First-principles data

compound; symmetry; functional; result
Pb2(BO3)Br; P321; r2SCAN; "largest longitudinal e 0.04 C/m²; largest longitudinal d 1.4 pC/N; largest shear d 8.0 pC/N; size of hydrostatic d 0.0 pC/N; largest longitudinal g 14.3 mV m/N; largest thickness coupling k2 0.0 %"
PdF4 (palladium(IV) fluoride); Fdd2; r2SCAN; "largest longitudinal e 0.30 C/m²; largest longitudinal d 7.5 pC/N; largest shear d 6.1 pC/N; size of hydrostatic d 8.8 pC/N; largest longitudinal g 217 mV m/N; largest thickness coupling k2 6.8 %"
4H-carborundum; -; r2SCAN; "largest longitudinal e 0.12 C/m²; largest longitudinal d 0.2 pC/N; largest shear d 0.2 pC/N; size of hydrostatic d 0.1 pC/N; largest longitudinal g 2.5 mV m/N; largest thickness coupling k2 0.0 %"
CaTaO2N; Pmc21; r2SCAN; "largest longitudinal e 5.67 C/m²; largest longitudinal d 20.3 pC/N; largest shear d 28.3 pC/N; size of hydrostatic d 22.6 pC/N; largest longitudinal g 29.8 mV m/N; largest thickness coupling k2 14.3 %"
W2SeS3; P-6m2; r2SCAN+rVV10 and r2SCAN; "largest longitudinal e 0.00 C/m²; largest longitudinal d 0.0 pC/N; largest shear d 0.0 pC/N; size of hydrostatic d 0.0 pC/N; largest longitudinal g 0.0 mV m/N; largest thickness coupling k2 0.0 %"
Ca3Cr2O8 (calcium chromate(V)); C2; r2SCAN+U and HSE06; "largest longitudinal e 0.83 C/m²; largest longitudinal d 12.1 pC/N; largest shear d 22.6 pC/N; size of hydrostatic d 1.3 pC/N; largest longitudinal g 52.7 mV m/N; largest thickness coupling k2 2.1 %"
PbO; Pmn21; r2SCAN+rVV10 and r2SCAN; "largest longitudinal e 4.78 C/m²; size of hydrostatic d 72.8 pC/N; largest longitudinal g 162 mV m/N; largest thickness coupling k2 56.7 %; largest shear thickness coupling k2 86.2 %"
NbRuSb half-Heusler; -; r2SCAN; "largest longitudinal e 1.70 C/m²; largest longitudinal d 11.8 pC/N; largest shear d 20.5 pC/N; size of hydrostatic d 0.0 pC/N; largest longitudinal g 34.9 mV m/N; largest thickness coupling k2 3.3 %"
Lu4Zr3O12; P1; r2SCAN; "largest longitudinal e 0.52 C/m²; largest longitudinal d 2.7 pC/N; largest shear d 4.9 pC/N; size of hydrostatic d 1.7 pC/N; largest longitudinal g 13.2 mV m/N; largest thickness coupling k2 0.5 %"
NiAsF; P21; r2SCAN and PBEsol+U; "largest longitudinal e 0.19 C/m²; largest longitudinal d 5.1 pC/N; largest shear d 7.9 pC/N; size of hydrostatic d 0.0 pC/N; largest longitudinal g 10.7 mV m/N; largest thickness coupling k2 0.1 %"
KSbP2Se6; P21; r2SCAN+rVV10 and r2SCAN; "largest longitudinal e 0.38 C/m²; largest longitudinal d 19.9 pC/N; largest shear d 20.5 pC/N; size of hydrostatic d 16.4 pC/N; largest longitudinal g 198 mV m/N; largest thickness coupling k2 6.5 %"
Cu6TaVTe8; P-4m2; r2SCAN+rVV10 and r2SCAN; "largest longitudinal e 0.13 C/m²; largest longitudinal d 2.7 pC/N; largest shear d 4.7 pC/N; size of hydrostatic d 0.0 pC/N; largest longitudinal g 29.4 mV m/N; largest thickness coupling k2 0.3 %"